Simulation summary

| Compound | Space group | Method | Shear elastic modulus [GPa] | E-modulus [GPa] |
|---|---|---|---|---|
| W3Si2O12 | No. 15 | r2SCAN+U | 38 | 100 |